Simulation summary

Compound  Functional  Remark  Result
In0.25Al0.75As0.625Sb0.375/InP interface, pseudomorphic on InP(001)  HSE06+SOC  -  electron barrier from the first layer into the second -0.686 eV; hole barrier from the first layer into the second 0.574 eV; calculated first layer's gap 1.50 eV; calculated second layer's gap 1.38 eV
β-Ga1.75Al0.25O3/β-In0.25Al0.75GaO3 interface, pseudomorphic on β-Ga1.75Al0.25O3(010)  a dielectric-dependent hybrid+SOC  -  electron barrier from the first layer into the second 0.250 eV; calculated first layer's gap 5.31 eV; calculated second layer's gap 5.58 eV
Al0.25Ga0.75Sb/GaSb on GaSb(001)  HSE06+SOC  -  electron barrier from the first layer into the second -0.178 eV; hole barrier from the first layer into the second -0.113 eV; calculated first layer's gap 0.880 eV; calculated second layer's gap 0.589 eV
Ge0.78125Si0.21875/Ge interface, pseudomorphic on Ge(110)  HSE06+SOC  -  electron barrier from the first layer into the second 0.0337 eV; hole barrier from the first layer into the second -0.150 eV; calculated first layer's gap 0.832 eV; calculated second layer's gap 0.716 eV
In0.75Al0.1875Ga0.0625P/InP interface, pseudomorphic on InP(001)  HSE06+SOC  -  electron barrier from the first layer into the second -0.235 eV; hole barrier from the first layer into the second -0.016 eV; calculated first layer's gap 1.636 eV; calculated second layer's gap 1.384 eV
Hg0.5Cd0.5Se0.6875Te0.3125/Ga0.125In0.875As interface, pseudomorphic on InAs0.9375Sb0.0625(110)  HSE06+SOC  this method failed a lab check: barrier for electrons  electron barrier from the first layer into the second -0.118 eV
Ge/Ge0.0625Si0.9375 interface, pseudomorphic on Si(001)  HSE06+SOC  -  electron barrier from the first layer into the second -0.377 eV; hole barrier from the first layer into the second 0.995 eV; calculated first layer's gap 0.455 eV; calculated second layer's gap 1.07 eV
Si0.4375Ge0.5Sn0.0625/Si0.15625Ge0.84375 on Si0.25Ge0.75(001)  HSE06+SOC  -  electron barrier from the first layer into the second 0.162 eV; hole barrier from the first layer into the second -0.139 eV; calculated first layer's gap 0.875 eV; calculated second layer's gap 0.899 eV
In0.25Ga0.75Sb/Al0.75Ga0.25Sb on GaSb(001)  HSE06+SOC  -  electron barrier from the first layer into the second 0.548 eV; hole barrier from the first layer into the second 0.403 eV; calculated first layer's gap 0.400 eV; calculated second layer's gap 1.35 eV
β-AlGaO3/β-Al0.25In0.25Ga1.5O3 on β-Ga2O3(010)  a dielectric-dependent hybrid+SOC  -  electron barrier from the first layer into the second -1.102 eV; calculated first layer's gap 6.116 eV; calculated second layer's gap 5.016 eV
Ga0.125Al0.875Sb/Ga0.75Al0.25Sb interface, pseudomorphic on GaSb(001)  HSE06+SOC  -  electron barrier from the first layer into the second -0.237 eV; hole barrier from the first layer into the second -0.277 eV; calculated first layer's gap 1.394 eV; calculated second layer's gap 0.880 eV
Mg0.3125Hg0.6875Te/Mg0.4375Cd0.5625Te interface, pseudomorphic on CdTe(001)  HSE06+SOC  -  electron barrier from the first layer into the second 0.980 eV; hole barrier from the first layer into the second 0.436 eV; calculated first layer's gap 0.524 eV; calculated second layer's gap 1.94 eV